Calculated properties

Ba2Al3GaO8 [P1]
functional: HSE06
vL (polycrystal): 5.667 km s⁻¹
shear sound speed (polycrystalline): 3.048 km s⁻¹
ΘD (elastic): 409.8 K

Sr3SnS [Pm-3m]
functional: PBEsol
vL (polycrystal): 4.132 km s⁻¹
shear sound speed (polycrystalline): 2.478 km s⁻¹
ΘD (elastic): 249.7 K

Ba2CdWO6 [Fm-3m], on the lattice of Ba2MnWO6
functional: MACE-MPA-0 (machine-learned potential)
vL (polycrystal): 5.292 km s⁻¹
shear sound speed (polycrystalline): 2.711 km s⁻¹
ΘD (elastic): 369.7 K

ordered Mg0.5Zn0.5KF3 [Fm-3m, cubic]
functional: PET-MAD-S 1.6 (machine-learned potential)
vL (polycrystal): 6.264 km s⁻¹
shear sound speed (polycrystalline): 3.538 km s⁻¹
ΘD (elastic): 499.7 K

Au7W [Fm-3m, cubic]
functional: r2SCAN
vL (polycrystal): 3.263 km s⁻¹
shear sound speed (polycrystalline): 0.999 km s⁻¹
ΘD (elastic): 130.9 K

Be6OTe5 [P31m, trigonal]
functional: r2SCAN
vL (polycrystal): 5.154 km s⁻¹
shear sound speed (polycrystalline): 3.077 km s⁻¹
ΘD (elastic): 378.2 K

MnVCo6Si4 [C2/m]
functional: PBEsol
vL (polycrystal): 6.829 km s⁻¹
shear sound speed (polycrystalline): 3.409 km s⁻¹
ΘD (elastic): 515.5 K

AlV2 [Cmcm, orthorhombic]
functional: PBEsol
vL (polycrystal): 6.935 km s⁻¹
shear sound speed (polycrystalline): 3.506 km s⁻¹
ΘD (elastic): 490.2 K

ordered Zr0.5Ti0.5Zn5 [C2/m, monoclinic]
functional: PBEsol
vL (polycrystal): 4.873 km s⁻¹
shear sound speed (polycrystalline): 2.688 km s⁻¹
ΘD (elastic): 363.4 K

HgNa2S3SeSn [P1, triclinic]
functional: r2SCAN
vL (polycrystal): 3.123 km s⁻¹
shear sound speed (polycrystalline): 1.389 km s⁻¹
ΘD (elastic): 153.9 K

Fe2PbS4 [I4/m, tetragonal]
functional: HSE03
vL (polycrystal): 2.815 km s⁻¹
shear sound speed (polycrystalline): 1.736 km s⁻¹
ΘD (elastic): 198.0 K